We ran PBEsol on rhombohedral Ga5N3PAs (R3m) and found that its unit-cell volume (hexagonal axes) is 449.1 Å³ and its number of atoms in the cell is 30.
When orthorhombic AuBiF4 (Cmmm) is calculated with SevenNet-l3i5 (machine-learned potential) (remark: doubtful: it relaxed to a cell whose proportions differ from the given one's by over 8%), the cell volume V is 271.2 Å³ and the number of formula units Z is 2.
We ran PBEsol on monoclinic Cd8SeSTe6 (Pm) and found that its cell volume V (16 atoms) is 510.0 Å³.
When tetragonal Rb2Al2PbSn (P4mm) is calculated with r2SCAN, the conventional cell volume is 197.8 Å³ and the number of atoms in the cell is 6.
We ran GFN1-xTB (tight binding) on Sn7C (P-43m) and found that its volume of the conventional unit cell is 224.6 Å³ and its number of atoms in the cell is 8.
When AuCuHgSiS4 (I-4) is calculated with OFR2, the conventional cell volume is 324.4 Å³ and the number of atoms in the cell is 16.
We ran PBEsol on TiZn2Al5 (C2/m) and found that its unit cell volume is 251.0 Å³ and its number of atoms in the cell is 16.
When monoclinic silver isocyanate (AgOCN) (P21/m) is calculated with optB86b-vdW, the cell volume is 119.9 Å³ and the number of formula units Z is 2.
When orthorhombic La3TaS7 (Cmcm) is calculated with PET-OMAD-S+D3(BJ) (machine-learned potential), the volume of the unit cell is 976.4 Å³ and the number of formula units Z is 4.
When triclinic Ti13Ni2 (P-1) is calculated with r2SCAN, the cell volume V is 242.6 Å³ and the number of formula units Z is 1.
When GaAl2P2N (Imm2) is calculated with PET-OMat-S (machine-learned potential), the cell volume V is 205.7 Å³, the number of atoms in the cell is 12 and the volume per atom is 17.14 Å³.
We ran rev-vdW-DF2 on rhombohedral Zn3CS (R32) and found that its unit-cell volume (hexagonal axes, 30 atoms) is 479.9 Å³.
When monoclinic gallium metaphosphate (GaP3O9) (Cc) is calculated with PBE, the unit cell volume is 653.1 Å³, the number of formula units Z is 4 and the volume per atom is 12.56 Å³.
We ran PBEsol on W7Co (C2/m) (remark: not the ground state) and found that its unit cell volume is 242.7 Å³ and its number of formula units Z is 2.
When monoclinic Ba2PdPtTe2 (Pc) is calculated with SevenNet-l3i5 (machine-learned potential), the conventional cell volume (Z = 2) is 362.8 Å³.
When monoclinic Na2Ni2PtO6 (C2/m) is calculated with r²SCAN+U, the volume of the conventional unit cell (22 atoms) is 247.3 Å³.
When tetragonal TiIrCu (I4mm) is calculated with PBEsol, the unit cell volume is 82.12 Å³ and the number of formula units Z is 2.
When triclinic ZnSn3O7 (P-1) is calculated with HSE06, the volume of the unit cell is 261.1 Å³ and the number of atoms in the cell is 22.
When cubic Ag2AuSn (Fm-3m) is calculated with PBE, the unit-cell volume (Z = 4) is 315.2 Å³ and the volume per atom is 19.70 Å³.
We ran HSE06 on orthorhombic LiAgAl2Sn2Se8 (Imm2) and found that its unit-cell volume is 659.1 Å³, its number of formula units Z is 2 and its volume per atom is 23.54 Å³.
We ran SCAN on monoclinic erbium(III) chloride (ErCl3) (C2/m) and found that its conventional cell volume is 485.9 Å³ and its number of atoms in the cell is 16.
When trigonal Rb2PtC2 (P-3m1) is calculated with r2SCAN, the volume of the unit cell (5 atoms) is 131.5 Å³ and the volume per atom is 26.29 Å³.
When rhombohedral RbScC2O6 (R-3) is calculated with r²SCAN+D3(BJ), the unit cell volume (hexagonal axes) is 398.0 Å³, the number of atoms in the cell is 30 and the volume per atom is 13.27 Å³.
When monoclinic RbNaPb2Sb2 (Cm) is calculated with HSE06, the unit cell volume is 443.1 Å³ and the number of atoms in the cell is 12.